First-principles data

Within r²SCAN, Mn₆Co₆Ga₃Ge (space group R3̄m) is found to have a cell volume (hexagonal axes) of 582.2 Å³ and a number of atoms in the cell of 48. Fe₁₃Ir₃ (space group P4/mmm) was studied in r²SCAN, where its cell volume equals 199.4 Å³, its number of formula units Z equals 1 and its volume per atom equals 12.46 Å³. Within GGA-PBEsol, MoFeNi₂ (space group Pmmm) is found to have a cell volume (Z = 1) of 46.85 Å³. Cs2SnGeI6 (space group P4/m) was studied in GGA-PBE, where its cell volume equals 461.7 Å³ and its number of formula units Z equals 1. ScTlGeF₆ (space group P312) was studied in DFT-LDA, where its cell volume (Z = 1) equals 152.2 Å³ and its volume per atom equals 16.92 Å³. Within r²SCAN, Al₂GeAs (space group P4̄m2) is found to have a cell volume (Z = 1) of 93.16 Å³. Within GGA-PBEsol, Y₃PtGa₃Si₂ (space group P6̄2m) is found to have a cell volume (9 atoms) of 168.8 Å³. NbTc₂Si (space group Fm3̄m) was studied in r²SCAN, where its cell volume equals 231.2 Å³ and its number of formula units Z equals 4. RbK5AsBi (space group P-6m2) was studied in HSE, where its cell volume (8 atoms) equals 345.1 Å³. Within r²SCAN, KVSe₂ (space group P6₃/mmc) is found to have a cell volume (8 atoms) of 172.0 Å³ and a volume per atom of 21.50 Å³. Within r²SCAN, Ti₂WC₃ (space group R3̄m) is found to have a cell volume (hexagonal axes) of 364.0 Å³ and a number of formula units Z of 6. Rb₃PaPu₃S₈ (space group R3̄m) was studied in r²SCAN+rVV10, where its cell volume (hexagonal axes) equals 1355 Å³ and its number of formula units Z equals 3.